Calculated properties

Crystal  Symmetry  Case  Method  Remark  Result
Cs5HF4  I4/m  (110) surface, 6.7 Å film  DFT (r2SCAN)  -  surface ionization potential 3.28 eV
Ti₂Am₃NaSb₂O₁₄  C2/m, No. 12  -  hybrid DFT (HSE06)  -  computed electronic band gap 2.17 eV
ThTl₂Br₆  P2₁/c, No. 14  -  r2SCAN+rVV10  -  average Bader volume of Tl 31.7 Å3; average Bader volume of Th 21.0 Å3; average Bader volume of Br 38.9 Å3
In₃AlCd₂O₈  R3̄m, No. 166  -  DFT (PBEsol)  -  mean atomic volume 13.0 Å^3/atom
RuPt6Zn  P4/mmm  -  r2SCAN with spin–orbit coupling  -  anisotropy constant K -3.68 MJ/m³; E_MAE -2.8 meV per magnetic atom; magnetic polarization J (spin only) 0.35 T
W₃Hf₂Ta₃  Immm, No. 71  -  optB86b-vdW  -  N(E) within ~0.2 eV of EF 1.039 states/eV per atom
Ga₃InTeSeS₂  Cm, No. 8  -  revPBE0+SOC  -  computed electronic band gap 2.10 eV
KGdC₂O₆  C2/c, No. 15  -  DFT (r2SCAN)  -  average K vibrational frequency ωav 122 1/cm; average Gd vibrational frequency ωav 135 1/cm; average C vibrational frequency ωav 1009 1/cm; average O vibrational frequency ωav 490 1/cm
Pt₃Ni₂Fe  Cmmm, No. 65  -  DFT (r2SCAN)  -  computed Eg^SOC 0.00 eV
Cu₂Ba₂STeSe  Cm, No. 8  +1% biaxial strain in the (001) plane  PET-MAD-S 1.6 (machine-learned potential)  -  elastic strain energy 1.029 meV per atom; ⟨σ∥⟩ (tension positive) 0.625 GPa
Ag3VS4  P-43m  -  r2SCAN+rVV10  -  stiffness matrix element C11 52.9 GPa; stiffness matrix element C12 14.1 GPa; stiffness matrix element C44 5.1 GPa
Zr2TaSi2  P4/mbm  -  DFT (r2SCAN)  -  formation energy -0.88 eV/atom
ordered Cd₀.₇₅Zn₀.₂₅O  Pmn2₁, No. 31  -  DFT (r2SCAN)  -  bulk modulus 116 GPa
Cr2NbV3(PO4)6  P1  -  r2SCAN+U shifted to the HSE06 gap  -  computed offset of the absorption onset above the band gap 0.00 eV; direct optical absorption onset E_onset at 10 μm⁻¹ 3.08 eV; absorption coefficient at 589 nm from direct transitions 0.00 per μm; ideal solar cell efficiency for a 0.5 μm thick absorber with direct absorption only 11.3 %
La₆Ge₂PSe₃  C2/m, No. 12  -  r2SCAN+rVV10  -  stiffness matrix element C46 -8.8 GPa
UCu₂Tl₂S₄  C2/m, No. 12  -  DFT (r2SCAN)  -  effective density of states at the valence band edge at 300 K 9.4e+19 cm⁻³; VB1–VB2 splitting in the spin channel of the VBM 0.43 eV; energy distance to the opposite-spin VBM 0.68 eV
Ir₄ZrBi₃O₁₄  R3̄m, No. 166  (101̄1) face  DFT (PBEsol)  -  E_surf 1.14 J/m²
CuMgTeSe3O10  P1  -  r2SCAN+rVV10  -  mean atomic volume 13.6 Å^3/atom
CaIr3Si7  R-3c  -  DFT (r2SCAN)  -  Fermi-level density of states g(EF) in the presence of SOC 0.23 per eV per atom; cohesive energy with SOC 5.55 eV/atom
Co3Ir2  C2/m  -  DFT (r2SCAN)  -  percent expansion of the a axis for 1% volume expansion 0.37; relative change in lattice constant b (%) for a volume expansion of 1% 0.28; per cent change in c-axis length for a unit-cell volume change of 1 per cent 0.45
Ni₃CoScAs₄  Pm, No. 6  -  r2SCAN+rVV10  -  formation energy -0.51 eV/atom
cubic CdS (110) on top of Y₂Ti₂O₇ (110)  -  -  r2SCAN+rVV10  -  W_sep 0.505 J/m²; shortest film–substrate distance 2.22 Å; interface dipole potential 1.06 eV
MnNiCa₂O₆  P312, No. 149  -  r2SCAN with spin–orbit coupling  -  anisotropy constant K -0.35 MJ/m³; E_MAE -0.27 meV per magnetic atom; magnetic polarization J (spin only) 0.28 T
RhPt₃NaCs₂Te₆  R3̄m, No. 166  (0001) face  r2SCAN+rVV10  -  E_surf 0.33 J/m²
H-LaBO3  P21/m  Zr on La's site  hybrid DFT (HSE06)  further charges may be stable  ε(+/0) − Ev 4.90 eV; Ec − ε(+/0) 1.35 eV; ε(0/3-) − Ev 5.60 eV; Ec − ε(0/3-) 0.66 eV
VCl₂·2H₂O  C2/m, No. 12  -  r2SCAN+U+rVV10  -  effective mass of holes in the b direction 22 m_0; valence-band hole effective mass at an angle of 2° to a 32 m_0
Ho₂Te₄O₁₁  C2/c, No. 15  -  DFT (r2SCAN)  -  mean on-site force constant Φii of Ho 214 N/m; mean on-site force constant Φii of Te 465 N/m; mean on-site force constant Φii of O 206 N/m
Zn₈Au₃La₃  Immm, No. 71  -  DFT (r2SCAN)  -  ρλ figure of merit along the worst transport axis 31.3 ×10⁻¹⁶ Ω m²
amorphous La₀.₄O₀.₆  -  Lu_La defect, mean over sites  DFT (r2SCAN)  the same calculation in HSE06 failed its lab check; a learned potential made the glass  ε(+/0) − Ev 0.05 eV; ε(0/-) − Ev 3.41 eV
La2Fe2I  P63/mmc  -  r2SCAN+rVV10  -  formation energy -0.45 eV/atom
YKSe₂  R3̄m, No. 166  -  r2SCAN+rVV10  -  in-plane (ab) hole effective mass 0.52 m_0; effective mass of holes in the c direction 3.0 m_0
BeZnS₂  P4̄m2, No. 115  -  DFT (r2SCAN)  -  max. polar LO freq. 613 1/cm